Calculated properties

crystal  space group  theory  result
CaGa2Al4  P42/mnm  DFT-r2SCAN  energy above hull 53 meV/atom; cohesive energy 3.40 eV/atom; states at Fermi level 0.23 per eV per atom; unenhanced Sommerfeld coefficient 3.78 mJ/(mol K²); density 3.64 g/cm³
InYCsSe3  P2_1/m  r2SCAN+rVV10  energy above hull 73 meV/atom; cohesive energy 4.16 eV/atom; states at Fermi level 0.18 per eV per atom; unenhanced Sommerfeld coefficient 2.64 mJ/(mol K²); density 4.77 g/cm³
AuCu15Pt4  P4/mmm  DFT-r2SCAN  energy above hull 1 meV/atom; cohesive energy 4.37 eV/atom; states at Fermi level 0.31 per eV per atom; unenhanced Sommerfeld coefficient 14.8 mJ/(mol K²); density 12.73 g/cm³; formation energy with spin-orbit coupling -0.133 eV/atom
La3Zn2Sn  P-3m1  DFT-r2SCAN  energy above hull 70 meV/atom; cohesive energy 3.51 eV/atom; states at Fermi level 0.86 per eV per atom; unenhanced Sommerfeld coefficient 12.18 mJ/(mol K²); density 6.53 g/cm³; formation energy with spin-orbit coupling -0.508 eV/atom